First-principles data

According to MACE-MPA-0 (machine-learned potential), orthorhombic Rh2PbAs (space group Pmc21) has a volume of the unit cell of 150.8 Å³, a number of atoms in the cell of 8 and a volume per atom of 18.85 Å³. At the r2SCAN meta-GGA level, cubic Nb3V (space group Fm-3m) shows a volume of the conventional unit cell (Z = 4) of 275.4 Å³.